First-principles data

* ScRbO<sub>2</sub> [R-3m], holes: HSE06 + SOC Seebeck coefficient at 300 K (doping 1e+18 per cm³) 760 μV/K, Seebeck coefficient at 300 K (doping 1e+19 per cm³) 562 μV/K, Seebeck coefficient at 300 K (doping 1e+20 per cm³) 366 μV/K, Seebeck coefficient at 300 K (doping 1e+21 per cm³) 184 μV/K
* MgZrRu4 [F-43m]: PET-OMat-S (machine-learned potential) lowest optical phonon at the zone centre (negative if imaginary) 80.56 cm⁻¹